Calculated properties

1. Ta5Nb3C4 [P3m1]: r²SCAN volume of the unit cell 167.0 Å³, number of formula units Z 1, volume per atom 13.92 Å³
2. Cu₂CdSiTe₂S₂ [C2, no. 5]: r²SCAN volume of the unit cell 371.5 Å³, number of formula units Z 2
3. O1-nickel dioxide: PET-OMAD-S+D3(BJ) (machine-learned potential) volume of the unit cell 29.27 Å³, number of atoms in the cell 3
4. ScHf₂Ir₃ intermetallic [P4/mmm, no. 123]: r²SCAN volume of the unit cell 102.7 Å³, number of formula units Z 1
5. BeSi₂Sb₂ [C2, no. 5]: r²SCAN+rVV10 volume of the unit cell 1400 Å³, number of atoms in the cell 60
6. InAlN2 [R3m]: PBEsol volume of the unit cell (hexagonal axes) 154.2 Å³, number of formula units Z 3
7. PtNiCuAl₂ intermetallic [P3m1, no. 156]: SevenNet-0 (machine-learned potential) volume of the unit cell 74.15 Å³, number of atoms in the cell 5, volume per atom 14.83 Å³
8. sphalerite (zinc sulfide): PET-MAD-S 1.6 (machine-learned potential) volume of the unit cell (Z = 4) 156.7 Å³
9. LiBiO3 [R-3c]: SevenNet-0 (machine-learned potential) volume of the unit cell (hexagonal axes, 30 atoms) 380.6 Å³, volume per atom 12.69 Å³
10. Sr2CoRuO6 [C2/m]: r²SCAN volume of the unit cell 238.8 Å³, number of formula units Z 2
11. In₄Si₃GeO₁₄ [R3̄m, no. 166]: MACE-MPA-0 (machine-learned potential) volume of the unit cell (hexagonal axes) 669.5 Å³, number of atoms in the cell 66
12. NiCuAl intermetallic [P3̄m1, no. 164]: r²SCAN volume of the unit cell 70.38 Å³, number of formula units Z 2, volume per atom 11.73 Å³
13. Y2ScSnC [P4/mmm]: r²SCAN volume of the unit cell (5 atoms) 108.8 Å³, volume per atom 21.76 Å³
14. magnesium tin phosphide (MgSn₂P₂) [R3̄m, no. 166]: rev-vdW-DF2 volume of the unit cell (hexagonal axes) 342.0 Å³, number of atoms in the cell 15, volume per atom 22.80 Å³
15. ordered In₀.₇₅Ga₀.₂₅N [I4̄2m, no. 121]: MACE-MPA-0 (machine-learned potential) volume of the unit cell 238.3 Å³, number of atoms in the cell 16, volume per atom 14.89 Å³
16. Ga₅P₄As [R3m, no. 160]: PBEsol volume of the unit cell (hexagonal axes) 617.8 Å³, number of formula units Z 3
17. LiMgGa [P-62m]: PBE volume of the unit cell (Z = 3) 163.3 Å³, volume per atom 18.15 Å³
18. TaSiC₂ [R3m, no. 160]: PBEsol volume of the unit cell (hexagonal axes, 12 atoms) 146.2 Å³, volume per atom 12.18 Å³
19. beryllium hafnium zirconium telluride (Be₂₄Hf₂₃Zr₂Te₂₄) [Pmm2, no. 25]: r²SCAN+rVV10 volume of the unit cell (Z = 1) 1515 Å³, volume per atom 20.76 Å³
20. ScPtCuIn [F-43m]: MACE-MPA-0 (machine-learned potential) volume of the unit cell (16 atoms) 279.1 Å³
21. Zn₂SeS [P3m1, no. 156]: MACE-MPA-0 (machine-learned potential) volume of the unit cell 175.8 Å³, number of formula units Z 2, volume per atom 21.98 Å³
22. MgCd₃STe₃ [R3m, no. 160]: PET-OMat-S (machine-learned potential) volume of the unit cell (hexagonal axes) 796.5 Å³, number of formula units Z 3, volume per atom 33.19 Å³
23. MgNa2SnS4 [I-4]: PBEsol (remark: doubtful: it relaxed to a cell whose proportions differ from the given one's by over 8%) volume of the unit cell (Z = 2) 402.0 Å³
24. Cs₂Hg₃Ge₂S₈ [P1̄, no. 2]: PET-OMAD-S (machine-learned potential) volume of the unit cell (15 atoms) 417.2 Å³, volume per atom 27.81 Å³
25. cesium silver antimonide (Cs₂AgSb) [Cmcm, no. 63]: PBE volume of the unit cell (Z = 4) 701.3 Å³
26. hafnium molybdenum oxide (HfMo₂O₆) [R32, no. 155]: r²SCAN volume of the unit cell (hexagonal axes) 349.9 Å³, number of atoms in the cell 27
27. BeCN₂ [I4̄m2, no. 119]: PET-OMat-S (machine-learned potential) volume of the unit cell (Z = 2) 76.87 Å³
28. silver cobalt aluminum fluoride (AgCoAlF₆) [P321, no. 150]: PBE+U volume of the unit cell 345.3 Å³, number of atoms in the cell 27
29. IrPd₃Sn₄ intermetallic [Pm, no. 6]: r²SCAN volume of the unit cell 154.0 Å³, number of formula units Z 1
30. MoCoNiCu [I-4m2]: PBE volume of the unit cell (Z = 2) 96.83 Å³, volume per atom 12.10 Å³
31. GeSbTe₃ [R3̄, no. 148]: HSE06+D3(BJ) volume of the unit cell (hexagonal axes) 906.2 Å³, number of formula units Z 6, volume per atom 30.21 Å³
32. Sc2Te3 [I41md]: r²SCAN volume of the unit cell 858.3 Å³, number of atoms in the cell 20